First-principles data

Task: estimate the SevenNet-l3i5+D3(BJ) (machine-learned potential) result for ordered Cd0.6Zn0.4Se0.8Te0.2 in Imm2.
Answer: bulk modulus 52 GPa

Task: estimate the r2SCAN meta-GGA result for Ni2InSe3 in P-3m1.
Answer: bulk modulus 63 GPa

Task: estimate the r2SCAN meta-GGA result for MgHfAs2 in R-3m.
Answer: bulk modulus 85 GPa

Q: What does r2SCAN meta-GGA give for zirconium digermanide (ZrGe2) in Cmcm?
A: The bulk modulus is 117 GPa.

Q: What does r2SCAN meta-GGA give for Sc2FeRh4AlB2 in Pmc21?
A: The bulk modulus is 187 GPa.

Q: What does r2SCAN meta-GGA give for antiperovskite Sm3InN?
A: The bulk modulus is 86 GPa.

Task: estimate the MACE-MPA-0 (machine-learned potential) result for LiAgSc2Se4 in I-4.
Answer: bulk modulus 33 GPa

Q: What does r2SCAN meta-GGA give for Tl2MnGeTe4 in I-42m?
A: The bulk modulus is 24 GPa.

Task: estimate the r2SCAN+rVV10 result for zirconium(II) iodide (ZrI2) in Pmn21.
Answer: bulk modulus 27 GPa

Task: estimate the PET-OMAD-S (machine-learned potential) result for ordered AlP0.25As0.75 in R3m.
Answer: bulk modulus 71 GPa

Task: estimate the r2SCAN meta-GGA result for Hf3MnFe2 in P4/mmm.
Answer: bulk modulus 119 GPa

Q: What does r2SCAN meta-GGA give for Bi2ZnO6 in P42/mnm?
A: The bulk modulus is 148 GPa.